Computed values

- Y5Sn3 (space group I4/mcm): r2SCAN plasma frequency 1.93 eV, rms Fermi velocity 2.81 ×10⁵ m/s, resistivity times mean free path 44.2 ×10⁻¹⁶ Ω m², lowest plasma frequency 1.22 eV, highest plasma frequency 2.86 eV, resistivity times mean free path along best axis 23.4 ×10⁻¹⁶ Ω m²
- Na2Ag2US4 (space group C2/m, No. 12): r2SCAN sizes of spin moments (with spin-orbit coupling, U) 1.79 μB, net spin moment (with spin-orbit coupling) 1.88 μB per formula unit
- Ca2(CN2)F2 (space group P-3m1), holes: HSE06 with spin–orbit coupling (remark: The holes are so heavy that they may hop rather than move in bands, which the calculation assumes) Seebeck coefficient at 300 K (doping 1e+18 per cm³) 776 μV/K, Seebeck coefficient at 300 K (doping 1e+19 per cm³) 577 μV/K, Seebeck coefficient at 300 K (doping 1e+20 per cm³) 379 μV/K, Seebeck coefficient at 300 K (doping 1e+21 per cm³) 184 μV/K
- Pm3Tm (space group P63/mmc, No. 194): r2SCAN (remark: 4f moments left out) largest atomic moment 0.20 μB, magnetisation 0.00 T, size of the spin polarisation at Fermi level 0.00 %, lead of parallel spins over the best other order -7 meV per magnetic atom
- Fr2LiPuI6 (space group Fm-3m, No. 225): r2SCAN+rVV10 net moment 0.00 μB per atom
- Gd3SbO7 (space group Cmcm, No. 63): r2SCAN and HSE06 static permittivity 27.8
- amorphous Ge38As23Te39: r2SCAN+rVV10 (remark: a learned potential made the glass; this method failed its lab check; its conductivities tend to be low) Allen-Feldman thermal conductivity (100 K) 0.150 W/(m K), Allen-Feldman thermal conductivity (150 K) 0.158 W/(m K), Allen-Feldman thermal conductivity (200 K) 0.161 W/(m K), Allen-Feldman thermal conductivity (250 K) 0.163 W/(m K), Allen-Feldman thermal conductivity (400 K) 0.165 W/(m K), Allen-Feldman thermal conductivity (500 K) 0.165 W/(m K)
- MgZnO2 (space group P3m1): r2SCAN refractive indices for light polarised (across c) 1.856, refractive indices for light polarised (along c) 1.848
- tetragonal tin(II) oxide, complex of a Sn vacancy and a N-on-O substitution: r2SCAN lowest energy found relative to the nearest pair (charge -3, 4.24 Å apart) -0.83 eV, lowest energy found relative to the nearest pair (charge -3, 4.41 Å apart) -0.59 eV
- Co5PdPt2 (space group I4/mmm, No. 139): r2SCAN volume 12.7 Å³ per atom
- SrCuO2I (space group Cmcm): r2SCAN mean electron mass 1.70 electron masses
- SrGeF (space group R-3m): r2SCAN energy above hull 32 meV/atom, cohesive energy 4.56 eV/atom, density 4.76 g/cm³
- ScPt2Cu (space group P4/mmm): r2SCAN states at the Fermi level 0.16 per eV per atom
- KYCrCl6 (space group C2/c): HSE06 sizes of the largest moments within atomic spheres (Cr) 3.47 μB
- SrPbHg2O2S2 (space group P3m1, No. 156): rev-vdW-DF2 calculated band gap 1.03 eV
- Rh2SeSCl2 (space group Cm, No. 8): r2SCAN+rVV10 shifted to the HSE06 gap refractive index at 589 nm (at 40° from a) 2.97, refractive index at 589 nm (along b) 3.52, refractive index at 589 nm (at 13° from c) 3.56
- ordered Mg0.8Zn0.2O (space group R-3m, No. 166): HSE06 calculated band gap 5.30 eV
- NaTbO2 (space group I41/amd, No. 141), evaluated at temperature T = 600 K: r2SCAN median free path (heat carriers) 45 nm, median speed (heat carriers) 3.0 km/s, median lifetime (heat carriers) 16 ps
- LaRh2Zn3 (space group P6/mmm, No. 191), uniaxially strained by -1% along [1-100]: r2SCAN density of states within about 0.2 eV of the Fermi level 0.490 states/eV per atom, energy relative to the unstrained cell 0.439 meV/atom, uniaxial stress, positive in tension -0.758 GPa
- Cs2TiO(P2O7) (space group Pnma, No. 62): r2SCAN field gradient Vzz (Ti) -0.92 ×10²¹ V/m², field gradient's asymmetry (Ti) 0.59, quadrupole coupling size (Ti) 5.49 MHz, highest NQR line (Ti) 1.13 MHz, field gradient Vzz (P) 5.91 ×10²¹ V/m², field gradient's asymmetry (P) 0.79
- Ba3HfF10 (space group Cmcm, No. 63), interstitial Hf: r2SCAN with HSE06 band edges zero phonon line (hole capture at charge +2) 5.20 eV, relaxation energy (hole capture at charge +2) 1.90 eV, emission peak if radiative (hole capture at charge +2) 3.29 eV, emission width at 300 K (hole capture at charge +2) 0.79 eV
- Cs2CaH4 (space group I4/mmm, No. 139), evaluated at temperature T = 300 K: r2SCAN frequency below which heat is carried in 100 nm grains (50%) 47 cm-1, frequency below which heat is carried in 100 nm grains (90%) 170 cm-1
- Ga2Ti2O7 (space group P21/c, No. 14): r2SCAN energy above hull 97 meV/atom, cohesive energy 5.84 eV/atom, density 4.18 g/cm³
- rock-salt caesium hydride, (100) face, terminated by CsH over CsH, from the bulk band edges: HSE06 surface ionization energy 3.79 eV
- Cu3Ag (space group P63/mmc): MACE-MPA-0 (machine-learned potential) energy of formation 0.08 eV per atom
- SnCoGe (space group F-43m, No. 216), (110) face, 6.2 Å thick film: HSE06 calculated band gap 0.00 eV
- FeCo4 (space group I4/m, No. 87): r2SCAN density 8.70 g/cm³, cohesive energy 4.78 eV/atom, states at Fermi level 0.72 per eV per atom
- Sc2MgAu2 (space group P4/mbm, No. 127): r2SCAN quadrupole coupling size (Mg) 9.50 MHz, highest NQR line (Mg) 2.85 MHz
- AgNiF3 (space group Cmcm): r2SCAN+U hole mass (along a) 1.6 m_e, hole mass (along c) 12 m_e, hole mass (along b) 36 m_e
- NbFeB (space group P-62m, No. 189): r2SCAN field gradient Vzz (Nb) -1.49 ×10²¹ V/m², field gradient's asymmetry (Nb) 0.44, quadrupole coupling size (Nb) 11.5 MHz, highest NQR line (Nb) 1.89 MHz, field gradient Vzz (Fe) -1.52 ×10²¹ V/m², field gradient's asymmetry (Fe) 0.14
- IrPt3Si2 (space group Pmn21, No. 31): r2SCAN net moment 0.00 μB per atom
- BaNi2Ga (space group P63/mmc, No. 194): r2SCAN reflectance (450 nm) 48 %, reflectance (550 nm) 48 %, reflectance (633 nm) 50 %, reflectance (650 nm) 51 %